HSE06 hybrid DFT gives the sodium interstitial in amorphous Al2O3 (site average) (remark: this method failed its lab check; a learned potential made the glass; the carrier often lies away from the defect) a transition level above valence band (+1/0) of 5.22 eV and a transition level below conduction band (+1/0) of 0.25 eV.
HSE06 hybrid DFT predicts that a phosphorus vacancy in ZnSnP14 (zinc tin phosphide) (Pnma, #62) (8d site (0.14, 0.05, 0.12)) (remark: further charges may be stable) has a transition level above valence band (+1/-1) of 1.07 eV and a transition level below conduction band (+1/-1) of 0.82 eV.
r2SCAN+rVV10 with HSE06 band edges gives a zirconium substitutional on yttrium in Rb2YScTe4 (rubidium yttrium scandium telluride) (P2/m, #10) a transition level above valence band (+1/0) of 1.19 eV, a transition level below conduction band (+1/0) of 0.57 eV, a transition level above valence band (0/-1) of 1.67 eV and a transition level below conduction band (0/-1) of 0.10 eV.
DD-RSH-CAM gives a lithium substitutional on zinc in ZnAu2F8 (zinc gold fluoride) (P2_1/c, #14) (remark: further charges may be stable) a transition level above valence band (0/-1) of 2.07 eV and a transition level below conduction band (0/-1) of 5.04 eV.
r2SCAN with HSE06 band edges predicts that C on O's site in ZnO (P63mc) (site 2b at 1/3 2/3 0.96) has a transition level above valence band (+1/0) of 1.32 eV, a transition level below conduction band (+1/0) of 1.12 eV, a transition level above valence band (0/-1) of 2.21 eV and a transition level below conduction band (0/-1) of 0.23 eV.
r2SCAN with HSE06 band edges predicts that a scandium vacancy in monoclinic Sr2ScSbO6 has a transition level above valence band (-2/-3) of 1.52 eV and a transition level below conduction band (-2/-3) of 4.18 eV.
DD-RSH-CAM predicts that Pm on Sm's site in BaSm2PtO5 (P4/mbm) (remark: 4f levels left out) has a transition level above valence band (0/-1) of 4.07 eV and a transition level below conduction band (0/-1) of 0.78 eV.
HSE06 hybrid DFT predicts that Zn vacancy in ZnSiAsP (I212121) (remark: further charges may be stable) has a transition level above valence band (+2/-2) of 0.26 eV and a transition level below conduction band (+2/-2) of 1.56 eV.
r2SCAN meta-GGA gives a pair made of an aluminum substitutional on hafnium and an yttrium substitutional on hafnium in o-HfO2 (Pca2_1, #29) (remark: the host may rearrange around Al_Hf–Y_Hf(+2); the host may rearrange around Al_Hf–Y_Hf(+1)) a transition level above valence band (+2/+1) of -0.17 eV.
HSE06 hybrid DFT predicts that Ge on Hf's site in amorphous HfSiO4 (mean over sites) (remark: this method failed its lab check; a learned potential made the glass) has a transition level above valence band (0/-1) of 4.06 eV, a transition level below conduction band (0/-1) of 1.88 eV, a transition level above valence band (-1/-2) of 3.40 eV, a transition level below conduction band (-1/-2) of 2.54 eV, a transition level above valence band (0/-2) of 3.73 eV and a transition level below conduction band (0/-2) of 2.21 eV.
HSE06 hybrid DFT predicts that a native rhenium interstitial in LiBa2ReN4 (lithium barium rhenium nitride) (P2_1/m, #11) has a transition level above valence band (+1/0) of 1.89 eV and a transition level below conduction band (+1/0) of 0.93 eV.
r2SCAN with HSE06 band edges gives interstitial H in CsSbF4 (Pbam) a transition level above valence band (+1/-1) of 3.27 eV and a transition level below conduction band (+1/-1) of 2.58 eV.
HSE06 hybrid DFT predicts that a silver vacancy in kesterite AgCuZnSnSe4 has a transition level above valence band (0/-1) of 0.03 eV and a transition level below conduction band (0/-1) of 0.76 eV.
r2SCAN with HSE06 band edges predicts that a fluorine substitutional on oxygen in Ba4Hf3O10 (barium hafnium oxide) (I4/mmm, #139) (4e site (0, 0, 0.21)) has a transition level above valence band (+1/0) of 5.18 eV and a transition level below conduction band (+1/0) of 0.01 eV.
HSE06 hybrid DFT gives N on S's site in KNaS (Pnma) a transition level above valence band (+2/+1) of 0.95 eV, a transition level below conduction band (+2/+1) of 2.66 eV, a transition level above valence band (+1/0) of 1.32 eV, a transition level below conduction band (+1/0) of 2.29 eV, a transition level above valence band (0/-1) of 2.91 eV and a transition level below conduction band (0/-1) of 0.71 eV.
r2SCAN with HSE06 band edges predicts that a magnesium substitutional on yttrium in Y2WO6 (yttrium tungsten oxide) (P2_12_12_1, #19) (4a position with (x, y, z) = (0.02, 0.1, 0.47)) has a transition level above valence band (0/-1) of 1.32 eV and a transition level below conduction band (0/-1) of 3.66 eV.